Computed values

compound & symmetry & case & theory & remark & result \\
\hline
Zn$_{4}$SeS$_{3}$F$_{4}$ & P1 & - & PBEsol & doubtful & hole mass (harmonic mean over directions) 4.121 m_e \\
Ca$_{2}$Lu$_{2}$O$_{5}$ & P4/mmm & - & PBEsol & doubtful & hole mass (harmonic mean over directions) 1.756 m_e \\
Al$_{4}$N$_{3}$P & Cm & - & r2SCAN-L & - & hole mass (harmonic mean over directions) 0.361 m_e \\
Sc4Te3SeS3 & C2 & - & PBEsol & doubtful & hole mass (harmonic mean over directions) 0.361 m_e \\
Li$_{4}$Nb$_{4}$SO$_{7}$ & Cm & - & PBEsol & - & hole mass (harmonic mean over directions) 0.688 m_e \\
SrGaSiH & P3m1 & - & rev-vdW-DF2 & doubtful & hole mass (harmonic mean over directions) 0.593 m_e \\
BaPdO3 & P63/mmc & - & r²SCAN & doubtful & hole mass (harmonic mean over directions) 2.909 m_e \\
Li2RbCs3P2 & Pm & - & PBEsol & doubtful & hole mass (harmonic mean over directions) 1.516 m_e \\
Bi$_{2}$OTe$_{2}$ & Cmc2$_{1}$ & - & PBEsol & doubtful & hole mass (harmonic mean over directions) 0.368 m_e \\
Ca$_{2}$CdO$_{3}$ & Immm & - & PBEsol & - & hole mass (harmonic mean over directions) 1.467 m_e \\
Rb$_{2}$CdGeSe$_{4}$ & I$\bar{4}$ & - & LAK & - & hole mass (harmonic mean over directions) 0.895 m_e; median energy of the optical transitions 5.826 eV \\
Cd5OSe4 & I-4m2 & - & PBEsol & doubtful: the gap is so narrow that the bands may be inverted & hole mass (harmonic mean over directions) 0.085 m_e \\
Cs$_{2}$SrCdCl$_{6}$ & Fm$\bar{3}$m & - & LDA & - & hole mass (harmonic mean over directions) 0.864 m_e \\
RbAu$_{3}$S$_{2}$ & P$\bar{3}$m1 & - & WC & - & hole mass (harmonic mean over directions) 0.554 m_e \\
Sc$_{5}$C$_{3}$N & P6$_{3}$mc & - & r²SCAN & doubtful: the gap is so narrow that the bands may be inverted & hole mass (harmonic mean over directions) 1.306 m_e \\
GaAl4P4As & R3m & +3.6% shear strain between [0001] and [11-20] & TM & doubtful: the cell isn't fully relaxed & hole mass (harmonic mean over directions) 0.368 m_e; median energy of the optical transitions 4.721 eV; energy relative to the unstrained cell 3.355 meV/atom; shear stress 1.425 GPa \\
zinc aluminate & P$\bar{4}$2m & - & MS-PBEl & doubtful & hole mass (harmonic mean over directions) 4.693 m_e \\
Mg$_{2}$Zn$_{3}$HgO$_{6}$ & C2 & - & LDA & - & hole mass (harmonic mean over directions) 1.026 m_e \\
NaLi$_{2}$Ta$_{3}$O$_{6}$ & Cm & - & r2SCAN+rVV10 & - & hole mass (harmonic mean over directions) 0.719 m_e \\
Sr$_{2}$HfZrO$_{6}$ & I4/m & - & PBEsol & doubtful: two programs disagree under PBEsol & hole mass (harmonic mean over directions) 0.806 m_e \\
Fr$_{2}$LuAgI$_{5}$Br & I4mm & - & OFR2 & - & hole mass (harmonic mean over directions) 0.555 m_e; energy of mixing from Fr2LuAgBr6 and Fr2LuAgI6 in the Fm-3m structure 4.002 meV/atom \\
Ba2PbTe3 & P-3m1 & +2% biaxial strain in the (0001) plane & PBEsol & doubtful: two programs disagree under PBEsol & hole mass (harmonic mean over directions) 1.387 m_e \\
MgCd$_{6}$S$_{7}$ & R3m & +0.75% (0001) biaxial strain & PBEsol & - & hole mass (harmonic mean over directions) 0.396 m_e; energy relative to the unstrained cell 0.660 meV/atom; mean in-plane stress, positive in tension 0.719 GPa \\
MgHgO$_{2}$ & Pmmn & - & TASK & doubtful: the gap is so narrow that the bands may be inverted & hole mass (harmonic mean over directions) 1.875 m_e \\
Mg$_{4}$ZnO$_{5}$ & I4/mmm & - & r²SCAN & - & hole mass (harmonic mean over directions) 0.844 m_e \\
Cd$_{5}$HgS$_{5}$Se & Pm & - & PBEsol & - & hole mass (harmonic mean over directions) 0.213 m_e; energy of mixing from Cd6S5Se and Hg6S5Se in the R3m structure -0.289 meV/atom \\
1T-PtS2 & P-3m1 & - & GLLB-SC & doubtful & hole mass (harmonic mean over directions) 0.606 m_e \\
ScBiSb2Se6 & Cm & - & LDA & - & hole mass (harmonic mean over directions) 0.502 m_e; shear modulus (Hill average) 25.19 GPa; Young's modulus (Hill average) 62.73 GPa; Poisson's ratio (Hill average) 0.245 \\
MgPbSe$_{2}$ & P$\bar{3}$m1 & - & PBEsol & - & hole mass (harmonic mean over directions) 0.243 m_e; shear modulus (Hill average) 29.49 GPa; Young's modulus (Hill average) 75.65 GPa; elastic constant C11 89.26 GPa; elastic constant C12 38.18 GPa \\
KRb2Ag3O6 & C2/m & C2/m order with 67% unlike pairs & PBEsol & doubtful & hole mass (harmonic mean over directions) 1.592 m_e \\
BaMg$_{2}$P$_{2}$ & I4/mmm & - & LDA & - & hole mass (harmonic mean over directions) 0.493 m_e \\
YAl$_{3}$O$_{6}$ & R$\bar{3}$ & - & TASK & - & hole mass (harmonic mean over directions) 1.477 m_e \\